N12 run on Zn₄LaCa (F4̄3m) finished: unit cell volume = 488.1 Å³, number of formula units Z = 4
PET-OMat-S (machine-learned potential) run on CoPtGeSi (Pmn2₁) finished: cell volume = 114.8 Å³, number of formula units Z = 2
PET-OMat-S (machine-learned potential) run on Hg₃SeTe₂ (P3m1) finished: volume of the unit cell (6 atoms) = 209.3 Å³
DFT-PBEsol run on Ba2ScAsS5O (I4mm) finished: cell volume (20 atoms) = 424.1 Å³
DFT-r2SCAN run on Cu₅Ge (Cmmm) finished: conventional cell volume (Z = 2) = 144.4 Å³
DFT-PBEsol run on Sn₂CoSrGe (I4mm) finished: cell volume V = 218.7 Å³, number of formula units Z = 2
vdW-DF2 run on full-Heusler SnTiNi₂ finished: unit cell volume (Z = 4) = 246.2 Å³
DFT-PBEsol run on CdS (R3m) finished: cell volume V (hexagonal axes) = 592.8 Å³, number of atoms in the cell = 24
DFT-PBEsol run on CdZn3Se4 (P-4m2) finished: cell volume V = 189.5 Å³, number of formula units Z = 1
PBEsol+D3 run on Cs₂GeCl₅Br (I4mm) finished: unit cell volume (18 atoms) = 508.4 Å³
r2SCAN+D3(BJ)-ATM run on BiCuO₃ (P2₁/c) finished: volume of the conventional unit cell = 266.8 Å³, number of formula units Z = 4, volume per atom = 13.34 Å³
DFT-r2SCAN run on BaPd2Ag2In (Cmmm) finished: conventional cell volume = 265.7 Å³, number of atoms in the cell = 12
DFT-r2SCAN run on Ga₃CoLa₃Ge₂ (P6̄2m) finished: unit cell volume = 199.3 Å³, number of formula units Z = 1, volume per atom = 22.14 Å³
DFT-r2SCAN run on Ti₃N (P6₃22) finished: volume of the unit cell (Z = 2) = 110.9 Å³
DFT-r2SCAN run on Al₃In₂P₅ (R3m) finished: cell volume (hexagonal axes) = 674.6 Å³, number of formula units Z = 3
DFT-HSE06 run on KAlS2 (I-4m2) finished: volume of the unit cell = 182.0 Å³, number of atoms in the cell = 8
PET-OMat-S (machine-learned potential) run on NiRuSc₂ (Fm3̄m) finished: unit-cell volume = 259.4 Å³, number of formula units Z = 4, volume per atom = 16.21 Å³
DFT-PBEsol run on Sn₂Cu₂AgAu₂ (C2/m) finished: unit cell volume = 249.2 Å³, number of formula units Z = 2
PBEsol+D3(BJ) run on BaBi2B2O7 (R32) finished: conventional cell volume (hexagonal axes, 36 atoms) = 507.8 Å³
DFT-PBEsol run on Ag3In2Sb2 (P-1) (remark: doubtful: the cells may differ in a second way, such as a distortion that only some of them made, so their differences needn't come from the stated change) finished: volume of the conventional unit cell = 162.9 Å³, number of atoms in the cell = 7
DFT-r2SCAN run on Y5C3As (Cmcm) finished: cell volume = 703.4 Å³, number of atoms in the cell = 36
DFT-r2SCAN run on Ni2In-type InCu₂ finished: cell volume (Z = 2) = 89.22 Å³, volume per atom = 14.87 Å³
DFT-r2SCAN run on CuMg₃Y₃Si₂ (P6̄2m) finished: cell volume (9 atoms) = 191.0 Å³, volume per atom = 21.22 Å³
DFT-r2SCAN run on TaK₂SbO₆ (Imma) finished: cell volume V = 585.2 Å³, number of atoms in the cell = 40
DFT-HSE06 run on SrHPO₄ (P2₁2₁2₁) finished: unit cell volume (28 atoms) = 340.2 Å³, volume per atom = 12.15 Å³
r2SCAN+D3(BJ) run on Cd₂SO₄ (P2/c) finished: conventional cell volume = 225.5 Å³, number of atoms in the cell = 14
r2SCAN+rVV10 run on C₉H₁₃N₃O₄ (P1̄) finished: cell volume V (Z = 2) = 499.4 Å³, volume per atom = 8.610 Å³
DFT-PBEsol run on InF₃ (R3̄c) finished: cell volume (hexagonal axes) = 365.8 Å³, number of atoms in the cell = 24, volume per atom = 15.24 Å³
DFT-r2SCAN run on CaLa2Te4 (I-42d) finished: conventional cell volume (Z = 4) = 914.2 Å³, volume per atom = 32.65 Å³
DFT-r2SCAN run on In₃NiY₈ (P6₃mc) finished: conventional cell volume (Z = 2) = 660.7 Å³, volume per atom = 27.53 Å³
r2SCAN+D3(BJ) run on ZrTi3F8 (R3m) finished: volume of the conventional unit cell (hexagonal axes, 36 atoms) = 431.2 Å³
DFT-r2SCAN run on NiTaSi (P6̄2m) finished: volume of the conventional unit cell = 120.0 Å³, number of atoms in the cell = 9